{"formula": "Fe7Co", "sg": "Pmmm", "xc": "DFT-r2SCAN", "N(E_F) [per eV per atom]": 0.60}
{"formula": "dicopper chloride trihydroxide", "sg": "Pnma", "xc": "r²SCAN+U", "magnetic moment per atom [μB/atom]": 0.1}